{"compound": "orthorhombic ClO₄Tl", "system": "(001)-oriented surface, 3.7 Å thick film", "method": "DFT-r2SCAN", "surface electron affinity χ [eV]": 2.54}
{"compound": "lanthanum lutetium oxide (LaLuO₃)", "space_group": "R-3", "system": "(10-11)-oriented surface, 9.6 Å thick film", "method": "r2SCAN+D3(BJ)", "surface electron affinity χ [eV]": 0.84}
{"compound": "CuGaO₃SSr₂", "space_group": "P4/nmm", "system": "(101)-oriented surface, outermost layer O, subsurface Ga, from the bulk band edges", "method": "DFT-r2SCAN", "surface electron affinity χ [eV]": 2.75}
{"compound": "FrAuSe", "space_group": "Cmcm", "system": "(100) surface, 14.6 Å film", "method": "DFT-PBEsol", "surface electron affinity χ [eV]": 2.61}
{"compound": "Cd₃Hg₂S₂Te₃", "space_group": "Cm", "system": "(010)-oriented surface, 8.8 Å thick film", "method": "DFT-r2SCAN", "surface electron affinity χ [eV]": 4.14}
{"compound": "As₂BaO₈V", "space_group": "P2₁/c", "system": "(100)-oriented surface, outermost layer O, subsurface O, O and BaAs, from the bulk band edges", "method": "DFT-HSE06", "surface electron affinity χ [eV]": 4.00}
{"compound": "Ag₂GaInTe₄", "space_group": "I-42m", "system": "(102)-oriented surface, outermost layer Ag2GaInTe4, subsurface Ag2GaInTe4, from the bulk band edges", "method": "r2SCAN+rVV10", "surface electron affinity χ [eV]": 4.82}
{"compound": "HgS₃Se₂Zn₄", "space_group": "Imm2", "system": "(100)-oriented surface, 7.9 Å thick film", "method": "MS0", "surface electron affinity χ [eV]": 3.99}
{"compound": "BaTiO3", "space_group": "P63/mmc", "system": "(10-10) surface, ending in half a plane of Ba2O2 over 2 O, from the bulk band edges", "method": "DFT-r2SCAN", "surface electron affinity χ [eV]": 2.11, "measured": "BaTiO3 (P4mm): surface electron affinity 3.82 eV"}
{"compound": "dimagnesium silicate (Mg₂SiO₄)", "space_group": "P-3m1", "system": "(10-10)-oriented surface, outermost layer O, subsurface 2 Mg, from the bulk band edges", "method": "DFT-HSE06", "surface electron affinity χ [eV]": 0.15}
{"compound": "F₆KNaTh", "space_group": "P-3", "system": "(01-11)-oriented surface, outermost layer F, subsurface KF₂, from the bulk band edges", "method": "DFT-r2SCAN", "surface electron affinity χ [eV]": 1.50}
{"compound": "Hf2PtSe4Te2", "system": "neutral Pt-on-Se antisite (site 3 of 4) in a sheet, 27-atom cell", "method": "DFT (LDA)", "electron affinity χ [eV]": 5.05}
{"compound": "AsLa₅P₄", "space_group": "Immm", "system": "(010)-oriented surface, 12.0 Å thick film", "method": "DFT-r2SCAN", "surface electron affinity χ [eV]": 3.68}
{"compound": "Rh₅Sb₅Ta₄", "space_group": "I-4", "system": "(312)-oriented surface, outermost layer Ta₂RhSb₃ (out of Ta₄Rh₃Sb₄), subsurface Rh (out of RhSb) and Rh, from the bulk band edges", "method": "DFT-HSE06", "surface electron affinity χ [eV]": 3.53}
{"compound": "Ca₃Ga₂P₄", "space_group": "C2/c", "system": "(110)-oriented surface, outermost layer P, subsurface Ga, from the bulk band edges", "method": "DFT-HSE06", "surface electron affinity χ [eV]": 2.39}
{"compound": "calcium wolframate (CaWO₄)", "space_group": "I4₁/amd", "system": "(110)-oriented surface, outermost layer 2 O, subsurface CaW, from the bulk band edges", "method": "DFT-r2SCAN", "surface electron affinity χ [eV]": 3.32}